First-principles data

At the r²SCAN level, Nd2Ti2O5S2 [I4/mmm] (at 300 K) shows a third- to second-order force ratio F_3/F_2 in percent at classical thermal displacements of 15, a 4ph percentage of the scattering rate of heat-carrying modes of 10 and a percentage of lattice thermal conductivity from wave-like tunnelling of 9.
At the r2SCAN+rVV10 level, Al₂MnTe₄ [I4̄2m] (for T = 600 K) shows a third- to second-order force ratio F_3/F_2 in percent at classical thermal displacements of 27, a 4ph percentage of the scattering rate of heat-carrying modes of 20 and a percentage of lattice thermal conductivity from wave-like tunnelling of 3.